Simulation summary

Te2SeO7 (space group Pmn21) was studied in r²SCAN and r²SCAN+rVV10, where its n (E ∥ a) equals 1.986, its refractive index for light polarized along the b axis equals 2.011 and its refractive index nc (E ∥ c) equals 2.009.